Simulation summary

TaSnS$_{4}$ (space group P2/m, No. 10) was studied in r2SCAN+D3(BJ), where its conventional cell volume (6 atoms) equals 131.6 Å³ and its volume per atom equals 21.93 Å³. MoVP2 (space group Imm2) was studied in MACE-MPA-0 (machine-learned potential), where its conventional cell volume (Z = 2) equals 108.4 Å³. Within r2SCAN, HfTi$_{2}$Cu (space group P4/mmm, No. 123) is found to have a conventional cell volume of 68.12 Å³ and a number of formula units Z of 1. Within MACE-MPA-0 (machine-learned potential), Cd3Be2S4Se (space group R3m) is found to have a conventional cell volume (hexagonal axes, Z = 3) of 654.3 Å³ and a volume per atom of 21.81 Å³. Within HSEsol, LaAgSeS (space group P3m1, No. 156) is found to have a conventional cell volume (Z = 3) of 316.2 Å³ and a volume per atom of 26.35 Å³. BiSbTe$_{3}$ (space group Cc, No. 9) was studied in PET-MAD-S 1.6 (machine-learned potential), where its conventional cell volume (Z = 4) equals 708.6 Å³ and its volume per atom equals 35.43 Å³. Within PBE, fluorite-type CoSi2 (space group Fm-3m) is found to have a conventional cell volume (Z = 4) of 153.9 Å³ and a volume per atom of 12.83 Å³. AlCu (space group P2$_{1}$/m, No. 11) was studied in PBEsol, where its conventional cell volume (4 atoms) equals 53.18 Å³. Hf$_{3}$Pb (space group Pm$\bar{3}$m, No. 221) was studied in PET-OMat-S (machine-learned potential), where its conventional cell volume (4 atoms) equals 89.73 Å³. Within PBEsol, TiWMoCo (space group Imm2) is found to have a conventional cell volume of 114.1 Å³, a number of formula units Z of 2 and a volume per atom of 14.26 Å³. Sc$_{2}$InAl$_{3}$N$_{6}$ (space group Amm2, No. 38) was studied in PBE, where its conventional cell volume (24 atoms) equals 250.3 Å³ and its volume per atom equals 10.43 Å³. Ag$_{2}$Cr$_{3}$S$_{6}$Te (space group P$\bar{6}$2m, No. 189) was studied in PBEsol, where its conventional cell volume (Z = 1) equals 199.3 Å³. TaVH$_{4}$ (space group I4$_{1}$/amd, No. 141) was studied in r2SCAN, where its conventional cell volume equals 169.9 Å³, its number of formula units Z equals 4 and its volume per atom equals 7.080 Å³. Within PBEsol, LaCu$_{2}$O$_{4}$ (space group I4$_{1}$/a, No. 88) is found to have a conventional cell volume (28 atoms) of 331.2 Å³. BaSr$_{2}$S$_{3}$ (space group Immm, No. 71) was studied in r2SCAN, where its conventional cell volume equals 372.6 Å³ and its number of formula units Z equals 2. Within r2SCAN+U, CoCrO$_{4}$ (space group Cmcm, No. 63) is found to have a conventional cell volume (24 atoms) of 285.4 Å³.